Calculated properties

| formula | space group | case | method | result |
|---|---|---|---|---|
| M'-LuTaO₄ | P2/c | - | r2SCAN | K/G 1.91; longitudinal sound velocity vL 4.82 km s⁻¹; shear-wave speed cs 2.68 km s⁻¹; average sound speed v_avg 2.98 km s⁻¹; Debye temperature 389 K; minimum lattice thermal conductivity κ_min 1.1 W/(m·K) |
| Pb5MgSe3Te3 | P3m1 | -3% biaxial strain in the (11-20) plane | HSE06 | V/N 29.3 Å³ per atom |